formula, symmetry, method, bulk modulus K [GPa]
CaLaPd4, "F-43m, No. 216", r2SCAN, 109
VIr2Al8, "Immm, No. 71", r2SCAN, 152